[GGA-PBEsol] AgCuCo (P3m1) (remark: not the ground state): volume of the unit cell (Z = 1) = 38.92 Å³, volume per atom = 12.97 Å³
[r²SCAN] triclinic Al₂TiO₅ (P1̄, triclinic): volume of the unit cell = 149.1 Å³, number of atoms in the cell = 16, volume per atom = 9.320 Å³
[MACE-MPA-0 (machine-learned potential)] orthorhombic Cs₂TaBrCl₃I₂ (Fmm2, orthorhombic): volume of the unit cell (36 atoms) = 1472 Å³, volume per atom = 40.90 Å³
[r²SCAN+D4] rhombohedral GaNbCl₆ (R3̄, rhombohedral): unit cell volume (hexagonal axes, 24 atoms) = 654.5 Å³, volume per atom = 27.27 Å³
[LAK] HfTaC2 (P4/mmm): volume of the unit cell = 47.67 Å³, number of formula units Z = 1, volume per atom = 11.92 Å³
[RPBE] HfZrTiN3 (Fmm2): volume of the conventional unit cell = 276.1 Å³, number of formula units Z = 4
[GGA-PBEsol] tetragonal BaPd₂Bi₂ (P4/mmm, tetragonal): unit-cell volume = 133.5 Å³, number of formula units Z = 1, volume per atom = 26.70 Å³
[PET-OMAD-S+D3(BJ) (machine-learned potential)] AlSb (F-43m): cell volume V = 225.5 Å³, number of formula units Z = 4
[HSE] tetragonal HfThCl₈ (I4̄m2, tetragonal): unit cell volume (20 atoms) = 508.6 Å³
[AM05] NbCrP8 (C2): cell volume (20 atoms) = 316.4 Å³, volume per atom = 15.82 Å³
[GGA-PBEsol] orthorhombic Mn₅Sn₆ (Immm, orthorhombic) (remark: not the ground state): volume of the conventional unit cell (Z = 2) = 397.6 Å³
[r²SCAN+rVV10] BaSr2AsN (P4/mmm): volume of the conventional unit cell (Z = 1) = 139.2 Å³
[rev-vdW-DF2] SeOCl2 (P21/m): volume of the unit cell (8 atoms) = 191.5 Å³
[PET-OMat-S (machine-learned potential)] trigonal TaVNbN₃ (P3, trigonal): unit cell volume (12 atoms) = 131.7 Å³, volume per atom = 10.98 Å³
[MACE-MPA-0 (machine-learned potential)] hexagonal TiW₃Al₂C₂ (P6̄m2, hexagonal): volume of the conventional unit cell (Z = 2) = 214.2 Å³
[N12] ZrTi2InC (P4/mmm): unit cell volume = 80.02 Å³, number of formula units Z = 1